First-principles data

PET-OMAD-S (machine-learned potential) predicts that Ru3Cu [P-6m2] has a unit cell volume of 52.13 Å³ and a number of formula units Z of 1.

DFT-r2SCAN predicts that La2Ni4GaGe3 [P-4m2] has a unit cell volume (Z = 1) of 171.0 Å³.

SCAN+rVV10 predicts that rucklidgeite (PbBi2Te4) [R-3m] has a unit cell volume (hexagonal axes, 21 atoms) of 716.4 Å³ and a volume per atom of 34.11 Å³.

optB88-vdW gives BeI2 [I4_1/acd] a unit cell volume (96 atoms) of 3188 Å³.

DFT-PBE gives monoclinic Ga2S3 [Cc] a unit cell volume of 456.7 Å³ and a number of atoms in the cell of 20.

vdW-DF3-opt2 predicts that Mn2SiO4 olivine has a unit cell volume of 320.9 Å³ and a number of formula units Z of 4.

DFT-PBEsol gives NiCoIn [P3m1] a unit cell volume (6 atoms) of 80.46 Å³ and a volume per atom of 13.41 Å³.

DFT-r2SCAN predicts that Nb2GaC MAX phase [P6_3/mmc] has a unit cell volume (Z = 2) of 115.6 Å³.

DFT-PBEsol gives CoPdNi2 [P4/mmm] a unit cell volume of 46.27 Å³, a number of atoms in the cell of 4 and a volume per atom of 11.57 Å³.

HISS gives CdHg3STe3 [Amm2] a unit cell volume of 513.4 Å³ and a number of formula units Z of 2.

SevenNet-0 (machine-learned potential) gives Ta3Co5 [Cmmm] (remark: doubtful: it relaxed to a cell whose proportions differ from the given one's by over 8%) a unit cell volume (16 atoms) of 210.0 Å³ and a volume per atom of 13.13 Å³.

r²SCAN+U predicts that AgMo2O2(PO4)(P2O7) [P2_1/c] has a unit cell volume (76 atoms) of 1002 Å³.

DFT-r2SCAN predicts that Ta3Tl2C2 [P6_3/mmc] has a unit cell volume of 223.6 Å³ and a number of formula units Z of 2.

DFT-PBEsol predicts that HgSn4S5 [I4/mmm] has a unit cell volume (20 atoms) of 458.8 Å³.

DFT (LDA) predicts that Ba2Sr2Cd4Si3Ge [I4mm] has a unit cell volume (24 atoms) of 610.5 Å³.

DFT-r2SCAN gives LaAg5In2 [C2/m] a unit cell volume (112 atoms) of 2387 Å³.